Calculated properties

Formula & Space group & Case & Method & Electronic heat capacity coefficient γ [mJ/(mol K²)] \\
\hline
Sc$_2$Ru$_2$Al & Immm & biaxially strained by -0.8% in the (001) plane & PBEsol+DMFT & 9.515 \\